Simulation summary

| crystal | space group | theory | net magnetization [μ_B/atom] |
|---|---|---|---|
| monoclinic Pa₂Br₅ | P2₁/m | r2SCAN+rVV10 | 0.00 |
| tetragonal La₃Sn | I4/mmm | r²SCAN | 0.00 |
| orthorhombic Ti₂ZnIn₂ | Cmmm | r²SCAN | 0.00 |
| Sr8Ir4Fe3Co | R3m | PBEsol+SOC | 0.62 |